Calculations on Fe-B-Co-W glass (14 at.% B, 13 at.% Co and 10 at.% W, balance Fe) with r²SCAN (remark: a learned potential made the glass) yield a harmonic lattice specific heat C$_{V}$ at 500 K of 0.376 J/(g K) and a harmonic lattice specific heat C$_{V}$ at 600 K of 0.381 J/(g K).
With r²SCAN, we obtain for Co-Fe-B glass (33 at.% Fe and 23 at.% B, balance Co) (remark: a learned potential made the glass) a harmonic lattice specific heat C$_{V}$ at 100 K of 0.228 J/(g K), a harmonic lattice specific heat C$_{V}$ at 150 K of 0.328 J/(g K), a harmonic lattice specific heat C$_{V}$ at 200 K of 0.390 J/(g K), a harmonic lattice specific heat C$_{V}$ at 250 K of 0.429 J/(g K), a harmonic lattice specific heat C$_{V}$ at 300 K of 0.455 J/(g K) and a harmonic lattice specific heat C$_{V}$ at 400 K of 0.486 J/(g K).
With r²SCAN+rVV10, we obtain for Se-Sn glass (5 at.% Sn, balance Se) (remark: a learned potential made the glass) a harmonic lattice specific heat C$_{V}$ at 500 K of 0.303 J/(g K) and a harmonic lattice specific heat C$_{V}$ at 600 K of 0.304 J/(g K).
With r²SCAN+rVV10, we obtain for C-Si-O glass (14 at.% Si and 10 at.% O, balance C, ρ = 2.637 g/cm³) (remark: a learned potential made the glass) a harmonic lattice specific heat C$_{V}$ at 100 K of 0.154 J/(g K), a harmonic lattice specific heat C$_{V}$ at 150 K of 0.303 J/(g K), a harmonic lattice specific heat C$_{V}$ at 200 K of 0.457 J/(g K), a harmonic lattice specific heat C$_{V}$ at 250 K of 0.604 J/(g K), a harmonic lattice specific heat C$_{V}$ at 300 K of 0.738 J/(g K) and a harmonic lattice specific heat C$_{V}$ at 400 K of 0.962 J/(g K).
With r²SCAN+rVV10, we obtain for amorphous Si72Al28 oxynitride with 37% N (remark: a learned potential made the glass) a harmonic lattice specific heat C$_{V}$ at 500 K of 0.975 J/(g K) and a harmonic lattice specific heat C$_{V}$ at 600 K of 1.04 J/(g K).
With r²SCAN+rVV10, we obtain for Sb-Se-Te glass (35 at.% Se and 23 at.% Te, balance Sb) (remark: a learned potential made the glass) a harmonic lattice specific heat C$_{V}$ at 500 K of 0.228 J/(g K) and a harmonic lattice specific heat C$_{V}$ at 600 K of 0.229 J/(g K).
With r²SCAN+rVV10, we obtain for Te-Ge glass (36 at.% Ge, balance Te) (remark: a learned potential made the glass) a harmonic lattice specific heat C$_{V}$ at 100 K of 0.183 J/(g K), a harmonic lattice specific heat C$_{V}$ at 150 K of 0.206 J/(g K), a harmonic lattice specific heat C$_{V}$ at 200 K of 0.216 J/(g K), a harmonic lattice specific heat C$_{V}$ at 250 K of 0.221 J/(g K), a harmonic lattice specific heat C$_{V}$ at 300 K of 0.224 J/(g K) and a harmonic lattice specific heat C$_{V}$ at 400 K of 0.227 J/(g K).
Calculations on Ni-B-W glass (38 at.% B and 12 at.% W, balance Ni) with r²SCAN (remark: a learned potential made the glass) yield a harmonic lattice specific heat C$_{V}$ at 100 K of 0.174 J/(g K), a harmonic lattice specific heat C$_{V}$ at 150 K of 0.249 J/(g K), a harmonic lattice specific heat C$_{V}$ at 200 K of 0.301 J/(g K), a harmonic lattice specific heat C$_{V}$ at 250 K of 0.338 J/(g K), a harmonic lattice specific heat C$_{V}$ at 300 K of 0.363 J/(g K) and a harmonic lattice specific heat C$_{V}$ at 400 K of 0.395 J/(g K).
With r²SCAN+rVV10, we obtain for HfAlON glass (20.3 at.% Hf, 18 at.% Al, 49.3 at.% O and 12.3 at.% N) (remark: a learned potential made the glass) a harmonic lattice specific heat C$_{V}$ at 100 K of 0.128 J/(g K), a harmonic lattice specific heat C$_{V}$ at 150 K of 0.200 J/(g K), a harmonic lattice specific heat C$_{V}$ at 200 K of 0.261 J/(g K), a harmonic lattice specific heat C$_{V}$ at 250 K of 0.310 J/(g K), a harmonic lattice specific heat C$_{V}$ at 300 K of 0.347 J/(g K) and a harmonic lattice specific heat C$_{V}$ at 400 K of 0.396 J/(g K).
With r²SCAN+rVV10, we obtain for amorphous Sb25Ge10Se55Te10 (remark: a learned potential made the glass) a harmonic lattice specific heat C$_{V}$ at 100 K of 0.198 J/(g K), a harmonic lattice specific heat C$_{V}$ at 150 K of 0.229 J/(g K), a harmonic lattice specific heat C$_{V}$ at 200 K of 0.243 J/(g K), a harmonic lattice specific heat C$_{V}$ at 250 K of 0.251 J/(g K), a harmonic lattice specific heat C$_{V}$ at 300 K of 0.255 J/(g K) and a harmonic lattice specific heat C$_{V}$ at 400 K of 0.260 J/(g K).
With r²SCAN+rVV10, we obtain for hafnium scandium yttrium oxide glass (Sc/(Hf+Sc+Y) = 0.44, Y/(Hf+Sc+Y) = 0.12) (remark: a learned potential made the glass) a harmonic lattice specific heat C$_{V}$ at 500 K of 0.446 J/(g K) and a harmonic lattice specific heat C$_{V}$ at 600 K of 0.460 J/(g K).
With r²SCAN+rVV10, we obtain for barium boron silicon oxide glass (B/(Ba+B+Si) = 0.34, Si/(Ba+B+Si) = 0.26) (remark: a learned potential made the glass) a harmonic lattice specific heat C$_{V}$ at 100 K of 0.230 J/(g K), a harmonic lattice specific heat C$_{V}$ at 150 K of 0.306 J/(g K), a harmonic lattice specific heat C$_{V}$ at 200 K of 0.365 J/(g K), a harmonic lattice specific heat C$_{V}$ at 250 K of 0.413 J/(g K), a harmonic lattice specific heat C$_{V}$ at 300 K of 0.453 J/(g K) and a harmonic lattice specific heat C$_{V}$ at 400 K of 0.514 J/(g K).
Calculations on amorphous Sb22Te65Se13 with r²SCAN+rVV10 (remark: a learned potential made the glass) yield a harmonic lattice specific heat C$_{V}$ at 500 K of 0.206 J/(g K) and a harmonic lattice specific heat C$_{V}$ at 600 K of 0.207 J/(g K).
With r²SCAN+rVV10, we obtain for titanium tantalum oxide glass (Ti$_{0.79}$Ta$_{0.21}$O$_{2.105}$) (remark: a learned potential made the glass) a harmonic lattice specific heat C$_{V}$ at 100 K of 0.190 J/(g K), a harmonic lattice specific heat C$_{V}$ at 150 K of 0.304 J/(g K), a harmonic lattice specific heat C$_{V}$ at 200 K of 0.396 J/(g K), a harmonic lattice specific heat C$_{V}$ at 250 K of 0.465 J/(g K), a harmonic lattice specific heat C$_{V}$ at 300 K of 0.517 J/(g K) and a harmonic lattice specific heat C$_{V}$ at 400 K of 0.584 J/(g K).
With r²SCAN+rVV10, we obtain for amorphous Si52N23H18B7 at 2.011 g/cm³ (remark: a learned potential made the glass) a harmonic lattice specific heat C$_{V}$ at 500 K of 1.03 J/(g K) and a harmonic lattice specific heat C$_{V}$ at 600 K of 1.09 J/(g K).
With r²SCAN+rVV10, we obtain for HfSiAlON glass (21.5 at.% Hf, 13.3 at.% Si, 4.3 at.% Al, 30.4 at.% O and 30.4 at.% N) (remark: a learned potential made the glass) a harmonic lattice specific heat C$_{V}$ at 100 K of 0.123 J/(g K), a harmonic lattice specific heat C$_{V}$ at 150 K of 0.187 J/(g K), a harmonic lattice specific heat C$_{V}$ at 200 K of 0.242 J/(g K), a harmonic lattice specific heat C$_{V}$ at 250 K of 0.287 J/(g K), a harmonic lattice specific heat C$_{V}$ at 300 K of 0.322 J/(g K) and a harmonic lattice specific heat C$_{V}$ at 400 K of 0.371 J/(g K).